optB88-vdW predicts that rock-salt HfN (Fm-3m, cubic) (+5.4% shear strain between [110] and [001]) has a softest optical mode frequency at q = 0 (negative if unstable) of 480.7 cm⁻¹.
GFN1-xTB (tight binding) gives Cu2CdCl4 (P-42m, tetragonal) a softest optical mode frequency at q = 0 (negative if unstable) of 47.77 cm⁻¹.
DFT-PBEsol gives α-rhombohedral B (+0.75% uniaxial strain along [11-20]) a softest optical mode frequency at q = 0 (negative if unstable) of 488.5 cm⁻¹, an orientation-averaged phonon thermal conductivity at 300 K of 113.4 W/mK, a κ_L perpendicular to c at 300 K of 88.90 W/mK, a c-axis lattice thermal conductivity at 300 K of 162.5 W/mK and an isotropic average of the lattice thermal conductivity tensor at 300 K in the absence of isotopic disorder of 132.0 W/mK. In the lab, unstrained B (phase not stated) shows a thermal conductivity of 28.6 W/(m K) (polycrystal, 293 K), a thermal conductivity of 27 W/(m K) (crystalline) and a thermal conductivity of 27 W/(m K) (300 K).
DFT-r2SCAN gives Mg2Zn3Al (R-3m) (+0.8% biaxial strain in the (0001) plane) a softest optical mode frequency at q = 0 (negative if unstable) of 74.16 cm⁻¹.
rigid-ion Morse (force field) gives Al2ZrO5 (Cmcm) a softest optical mode frequency at q = 0 (negative if unstable) of 105.1 cm⁻¹.
DFT-HSE06 predicts that Ag2CdSiS2Se2 (Fmm2, orthorhombic) has a softest optical mode frequency at q = 0 (negative if unstable) of 37.32 cm⁻¹.
DFT-PBEsol gives Cs2ZnCl2Br2 (I4/mmm, tetragonal) (on the lattice of Cs2CdCl2Br2) a softest optical mode frequency at q = 0 (negative if unstable) of -99.75 cm⁻¹, a direction-averaged optical dielectric constant of 3.116, a static refractive index n(0) averaged over directions of 1.765 and a signed birefringence (n_ε − n_ω) of -0.056.
PET-OMat-S (machine-learned potential) gives In4GaAsSb4 (Imm2, orthorhombic) (-2.4% biaxial strain in the (001) plane) a softest optical mode frequency at q = 0 (negative if unstable) of 32.76 cm⁻¹.
DFT-PBEsol gives CuTl3Sb2Te2 (P-4m2) a softest optical mode frequency at q = 0 (negative if unstable) of 16.87 cm⁻¹.